According to HSE06 fit to orders, Rb<sub>2</sub>PdCr<sub>2</sub>Te<sub>4</sub> (Fmmm) (transition: Néel) has a T_N^MF (HSE06, energy mapping) of 227 K, a Curie-Weiss temperature from HSE06 energy mapping of -270 K, a spin-wave bandwidth (HSE06, total-energy mapping) of 28 meV and a magnon velocity from HSE06 energy mapping of 12.4 km s⁻¹.
According to HSE06 fit to orders, ScOsO<sub>4</sub> (P-42<sub>1</sub>m) (transition: Néel) has a T_N^MF (HSE06, energy mapping) of 700 K, a Curie-Weiss temperature from HSE06 energy mapping of -985 K, a spin-wave bandwidth (HSE06, total-energy mapping) of 125 meV and a magnon velocity from HSE06 energy mapping of 37.2 km s⁻¹.